Simulation summary

According to r2SCAN + spin-orbit coupling, NaGe$_3$P$_3$ [Pmc2$_1$, No. 26] has a undoped Seebeck coefficient with scattering by density of states (900 K) of -738 μV/K.
According to r2SCAN + spin-orbit coupling, conduction electrons in Pb$_3$O$_4$ [Pbam, No. 55] has a Seebeck coefficient at 300 K (doping 1e+18 per cm³) of -480 μV/K, a Seebeck coefficient at 300 K (doping 1e+19 per cm³) of -284 μV/K, a Seebeck coefficient at 300 K (doping 1e+20 per cm³) of -116 μV/K and a Seebeck coefficient at 300 K (doping 1e+21 per cm³) of -33 μV/K.
At the r²SCAN level, Bi(SeO3)Cl [P212121] shows an electron density of states mass of 3.0 m_e, an effective density of conduction states at 300 K of 1.3e+20 per cm³, a distance to the next conduction band of 0.00 eV, a hole mass of 9.0 m_e, a hole density of states mass of 8.6 m_e and an effective density of valence states at 300 K of 6.3e+20 per cm³.
According to HSE06+D3, ZnInSbSe [R3m] has a formation energy of -0.3 eV/atom.
At the r²SCAN level, Nb$_5$AlSb$_2$ [I4/mcm, No. 140] shows a formation energy of -0.4 eV/atom.
According to HSEsol, Mg2Pd3Sb [P-3m1] (+2.4% biaxial strain in the (0001) plane) has a volume of 17 Å³/atom.
According to r²SCAN, Hf$_4$CO [I4$_1$md, No. 109] has a field gradient Vzz (C) of -0.51 ×10²¹ V/m², a field gradient's asymmetry (C) of 0.08, a field gradient Vzz (O) of 0.56 ×10²¹ V/m², a field gradient's asymmetry (O) of 0.10, a quadrupole coupling size (O) of 0.346 MHz and a highest NQR line (O) of 0.103 MHz.
At the r²SCAN level, Sr2Ru2As2N [C2/m] shows a formation energy of -0.8 eV/atom.
According to r²SCAN, Hf$_4$C$_3$N [Pm-3m, No. 221] has a states at the Fermi level of 0.16 per eV per atom.
According to HSE, Sr6YSc(BO3)6 [R-3] has a computed least direct gap of 6.61 eV and a computed band gap with spin-orbit coupling of 6.55 eV.
According to r²SCAN, Ba3Sc2Cu2O5S2 [I4/mmm] (-0.75% uniaxial strain along [001]) has a lowest optical phonon at the zone centre (negative if imaginary) of 43.62 cm⁻¹, a mean electronic relative permittivity of 5.358, a long-wavelength refractive index (mean over directions) of 2.315 and a birefringence (extraordinary less ordinary index) of -0.111.
According to r²SCAN, Sr$_2$FeCrAsO$_3$ [P4/nmm, No. 129] (temperature: 300 K) has a lattice thermal conductivity (a) of 7.0 W/(m K), a lattice thermal conductivity (b) of 7.0 W/(m K) and a lattice thermal conductivity (c) of 3.3 W/(m K).